Computed values

r2SCAN+rVV10 predicts that Cs4RbNaAs2 in P-6m2 has an electron DOS effective mass of 0.19 m₀, a CB effective density of states at room temperature of 2e+18 per cm³, an energy difference between the first and second conduction bands of 1.55 eV, an effective mass (holes) of 3.6 m₀, a m_dh* of 5.0 m₀ and a 300 K effective density of valence-band states N_V of 2.8e+20 per cm³.
r2SCAN+rVV10 predicts that C14H9BrO3S in #4 has an electron DOS effective mass of 12 m₀, a CB effective density of states at room temperature of 1.1e+21 per cm³, an energy difference between the first and second conduction bands of 0.00 eV, an effective mass (holes) of 13 m₀, a m_dh* of 11 m₀ and a 300 K effective density of valence-band states N_V of 8.9e+20 per cm³.
r2SCAN+rVV10 predicts that NpNaPo2 in #166 has an electron DOS effective mass of 0.69 m₀, a CB effective density of states at room temperature of 1.4e+19 per cm³, a separation between the lowest conduction band and the next one of the same spin of 0.36 eV, an opposite-spin CB edge relative to the overall CB minimum of 0.58 eV, an effective mass (holes) of 0.37 m₀ and a m_dh* of 0.57 m₀.
r2SCAN+rVV10 predicts that SrIn2Se4 in Cccm has an electron DOS effective mass of 0.57 m₀, a CB effective density of states at room temperature of 1.1e+19 per cm³, an energy difference between the first and second conduction bands of 0.66 eV, an effective mass (holes) of 0.81 m₀, a m_dh* of 1.6 m₀ and a 300 K effective density of valence-band states N_V of 4.9e+19 per cm³.
r2SCAN+rVV10 gives Ga2Te2S in #9 an electron DOS effective mass of 0.51 m₀, a CB effective density of states at room temperature of 9.2e+18 per cm³, an energy difference between the first and second conduction bands of 0.01 eV, an effective mass (holes) of 1.1 m₀, a m_dh* of 2.8 m₀ and a 300 K effective density of valence-band states N_V of 1.2e+20 per cm³.
r2SCAN gives K2GeO3 in #36 an electron DOS effective mass of 0.47 m₀, a CB effective density of states at room temperature of 8.2e+18 per cm³, an energy difference between the first and second conduction bands of 2.80 eV, an effective mass (holes) of 20 m₀, a m_dh* of 14 m₀ and a 300 K effective density of valence-band states N_V of 1.3e+21 per cm³.
r2SCAN gives SnRhSbO6 in #102 an electron DOS effective mass of 0.54 m₀, a CB effective density of states at room temperature of 9.9e+18 per cm³, an energy difference between the first and second conduction bands of 0.14 eV, an effective mass (holes) of 7.7 m₀, a m_dh* of 9.9 m₀ and a 300 K effective density of valence-band states N_V of 7.8e+20 per cm³.
r2SCAN gives RbInSe2O8 in #148 an electron DOS effective mass of 0.57 m₀, a CB effective density of states at room temperature of 1.1e+19 per cm³, an energy difference between the first and second conduction bands of 1.58 eV, an effective mass (holes) of 4.7 m₀, a m_dh* of 7.0 m₀ and a 300 K effective density of valence-band states N_V of 4.7e+20 per cm³.